ilmenite-type magnesium metagermanate (R-3, #148) (temperature: 300) was studied in r2SCAN, where its lattice thermal conductivity in its best direction at 300 K by the Boltzmann equation in r2SCAN equals 18.12 W/(m K), its mean lattice thermal conductivity with one isotope of each element at 300 K by the Boltzmann equation in r2SCAN equals 17.45 W/(m K), its share of the heat-carrying phonons' scattering that is by four-phonon collisions at 300 K by the Boltzmann equation in r2SCAN equals 2.8 %, its free path beyond which half of the heat is carried at 300 K by the Boltzmann equation in r2SCAN equals 66.7 nm, its lattice thermal conductivity along a at 300 K by the Boltzmann equation in r2SCAN equals 18.12 W/(m K) and its lattice thermal conductivity along b at 300 K by the Boltzmann equation in r2SCAN equals 18.12 W/(m K).

Within r2SCAN, In2Pd9Fe (P4/mmm, #123) is found to have a formation energy of -0.37 eV/atom.

Within r2SCAN, Hg4BaK (Imm2, #44) is found to have a states at Fermi level with spin-orbit coupling of 0.71 per eV per atom.

Within r2SCAN, C14H14I6Sn (Cc, #9) is found to have a mean electron effective mass of 0.44 m_e.

PbMn3 (P63/mmc, #194) was studied in PBEsol+DMFT, where its largest lasting moment of a d shell in the paramagnet equals 3.684 μB and its largest instantaneous moment of a d shell equals 3.797 μB.

Within HSE06, NiAl3 (Pmmm) is found to have a density of states within about 0.2 eV of the Fermi level of 0.303 states/eV per atom and a mean Fermi velocity of 9.802 10⁵ m/s.

Hole carriers in Al2Rb2Sb2O7 (P-3m1, #164) was studied in r²SCAN + SOC, where its Seebeck coefficient at 900 K (doping 1e+18 per cm³) equals 831 μV/K, its Seebeck coefficient at 900 K (doping 1e+19 per cm³) equals 633 μV/K, its Seebeck coefficient at 900 K (doping 1e+20 per cm³) equals 434 μV/K and its Seebeck coefficient at 900 K (doping 1e+21 per cm³) equals 235 μV/K.

Within r²SCAN with HSE06's shift, amorphous GaInSnOx (Ga:In:Sn = 38:37:25) (remark: a learned potential made the glass) is found to have a refractive index at 633 nm of 2.023.

Within r²SCAN+rVV10, amorphous Ge8In5Se87 (remark: a learned potential made the glass) is found to have a harmonic heat capacity (500 K) of 0.305 J/(g K) and a harmonic heat capacity (600 K) of 0.307 J/(g K).

Within r2SCAN, Mg3IrO6 (R-3) is found to have a density of 5.54 g/cm³ and a cohesive energy of 5.00 eV/atom.

Conduction electrons in Ca2SnO4 (calcium orthostannate) (Cmce, #64) was studied in r²SCAN + SOC, where its highest power factor over relaxation time (300 K) equals 2.8 ×10¹⁰ W/(m K² s), its highest power factor over relaxation time (600 K) equals 7.6 ×10¹⁰ W/(m K² s) and its highest power factor over relaxation time (900 K) equals 14 ×10¹⁰ W/(m K² s).

Within PBEsol, Cu5Ti (Cmmm, #65) is found to have a lowest optical phonon at the zone centre (negative if imaginary) of 144.3 cm⁻¹.